Computed values

Mg-Ga compound MgGa₇ (space group Fm-3m); r2SCAN meta-GGA; ε′(633 nm) -53; ε2 at 633 nm 17
ordered CdSe₀.₂₅S₀.₇₅ (space group Cmmm); HSE12; calculated min. direct gap 1.125 eV
Th3Sb4 (space group I-43d); r2SCAN+rVV10; DOS-weighted average of E − E_VBM over occupied Sb 5p states -2.29 eV
Mn3Te2Se4 (space group P3m1); r2SCAN + SOC; magnetocrystalline anisotropy energy per unit volume 2.50 MJ/m³; magneto-crystalline anisotropy energy E_MCA 1.1 meV per magnetic atom; μ₀H_K 12 T; magnetic hardness parameter κ 3.35; upper bound on (BH)_max 56 kJ/m³; magnetic polarization J (spin only) 0.53 T
cadmium bismuth antimonide (CdBiSb) (space group P3m1); r2SCAN+rVV10; spectral width of the hyperbolic regime 0.00 eV; mean imaginary part of the interband dielectric function from 800 to 2500 nm 80
La-Ag-Al compound La₃Ag₂Al₉ (space group Immm); r2SCAN meta-GGA; interband ε2 at 3 eV 15; interband ε2 at 5 eV 7.6
LaPtSi3 (space group I4mm), on the lattice of LaPtGe3; N12; calculated band-gap energy 0.00 eV
CsKAg₂ZrS₄ (space group P2), biaxial ε∥ = +1.2%, (010) plane; r2SCAN meta-GGA; E(ε) − E(0) 1.330 meV/atom; ⟨σ∥⟩ (tension positive) 0.610 GPa
Ta₄Cr₂Ge₃C₃ (space group C2/c); r2SCAN meta-GGA; Fermi-level density of states 0.44 per eV per atom
zero-dimensional perovskite tetracesium lead hexabromide (space group R-3c); r2SCAN shifted to the HSE06 gap + SOC; long-wavelength refractive index 1.81; high-frequency dielectric constant ε∞ 3.27; index of refraction at 589 nm 1.87; optical anisotropy Δn in the long-wavelength limit 0.010; birefringence Δn at 589 nm 0.010; Abbe number 18
copper silver silicide (Cu₅AgSi) (space group P4/mmm), in the unit cell of Pd₅AgSi; HISS; calculated band-gap energy 0.00 eV
K₂MgB₄N₄H₂₀ (space group I4₁/a), holes in the valence band; HSE06 + SOC (remark: The holes are so heavy that they may hop rather than move in bands, which the calculation assumes); maximum power factor per unit relaxation time (PF/τ) at 300 K 8.8 ×10¹⁰ W/(m K² s); maximum power factor per unit relaxation time (PF/τ) at 600 K 9.5 ×10¹⁰ W/(m K² s); maximum power factor per unit relaxation time (PF/τ) at 900 K 9.7 ×10¹⁰ W/(m K² s)